{"formula": "Ba(SCN)2", "sg": "Pnnm", "xc": "PBEsol", "cell volume V [Å³]": 316.0, "number of formula units Z": 2}
{"formula": "Y2Sc4AlIn3N10", "sg": "C2, No. 5", "xc": "r2SCAN", "volume of the unit cell [Å³]": 486.9, "number of formula units Z": 2}
{"formula": "Ca2MgAg4Cd3", "sg": "P-4m2, No. 115", "xc": "HSE06", "cell volume (10 atoms) [Å³]": 240.1, "volume per atom [Å³]": 24.01}
{"formula": "AlInGa6Sb6As2", "sg": "Imm2", "xc": "PET-OMat-S+D3(BJ) (machine-learned potential)", "conventional cell volume (32 atoms) [Å³]": 901.7}
{"formula": "GdOs2CP", "sg": "Cmcm, No. 63", "xc": "r2SCAN", "volume of the conventional unit cell [Å³]": 298.4, "number of formula units Z": 4, "volume per atom [Å³]": 14.92}
{"formula": "AgP2BiSe6", "sg": "R-3, No. 148", "xc": "PET-OMat-S+D3(BJ) (machine-learned potential)", "unit cell volume (hexagonal axes) [Å³]": 1492, "number of formula units Z": 6, "volume per atom [Å³]": 24.87}
{"formula": "MgCu2SiSTe3", "sg": "Cm, No. 8", "xc": "BEEF-vdW", "volume of the conventional unit cell [Å³]": 421.2, "number of atoms in the cell": 16}
{"formula": "Li2ZnSnTe4", "sg": "I-42m", "xc": "HSE06+D3", "unit cell volume (Z = 2) [Å³]": 463.4}
{"formula": "stannite Cu2CoGeSe4", "xc": "PET-OMat-S (machine-learned potential)", "remark": "not the ground state", "conventional cell volume [Å³]": 352.2, "number of formula units Z": 2}
{"formula": "Hf2Ge2TiO10", "sg": "R3m, No. 160", "xc": "CHGNet 0.3.0 (machine-learned potential)", "conventional cell volume (hexagonal axes) [Å³]": 453.0, "number of formula units Z": 3}
{"formula": "NiAs-type MnAs", "xc": "PBE", "unit cell volume (4 atoms) [Å³]": 64.31, "volume per atom [Å³]": 16.08}
{"formula": "Bi7MnV8O32", "sg": "P1, No. 1", "xc": "r2SCAN", "unit cell volume (48 atoms) [Å³]": 639.8}
{"formula": "Ta3Ni9Al4", "sg": "Pm-3m", "xc": "r2SCAN", "volume of the conventional unit cell [Å³]": 202.6, "number of atoms in the cell": 16}
{"formula": "CsBe2F5", "sg": "P4132, No. 213", "xc": "r2SCAN0", "volume of the conventional unit cell [Å³]": 485.8, "number of formula units Z": 4, "volume per atom [Å³]": 15.18}
{"formula": "Cd3Zn3S2Te4", "sg": "Cm, No. 8", "xc": "Stillinger-Weber (force field)", "cell volume V [Å³]": 669.0, "number of formula units Z": 2}
{"formula": "PtTe2", "sg": "Fd-3m", "xc": "MACE-MPA-0 (machine-learned potential)", "unit cell volume [Å³]": 1398, "number of atoms in the cell": 48}
{"formula": "Ga2BSb3", "sg": "P3m1, No. 156", "xc": "PBEsol", "unit cell volume [Å³]": 149.3, "number of atoms in the cell": 6}
{"formula": "Cr3Si-type Mo3Sn", "xc": "LDA", "unit cell volume (Z = 2) [Å³]": 127.5, "volume per atom [Å³]": 15.94}
{"formula": "InNbO4", "sg": "C2/m", "xc": "r2SCAN", "conventional cell volume (24 atoms) [Å³]": 343.0, "volume per atom [Å³]": 14.29}
{"formula": "LiInSnSb2", "sg": "P-4m2, No. 115", "xc": "WC", "cell volume V [Å³]": 164.1, "number of formula units Z": 1, "volume per atom [Å³]": 32.82}
{"formula": "Rb2TiVF6", "sg": "C2/m, No. 12", "xc": "r2SCAN+U", "volume of the conventional unit cell (20 atoms) [Å³]": 341.2, "volume per atom [Å³]": 17.06}
{"formula": "HfPtSe4", "sg": "C2/m, No. 12", "xc": "rev-vdW-DF2", "cell volume (Z = 2) [Å³]": 282.3}
{"formula": "VWP2", "sg": "Pmc21, No. 26", "xc": "PET-MAD-S 1.6 (machine-learned potential)", "conventional cell volume (Z = 2) [Å³]": 111.4}
{"formula": "InSn3", "sg": "I4/mmm", "xc": "r2SCAN", "volume of the unit cell (8 atoms) [Å³]": 216.2}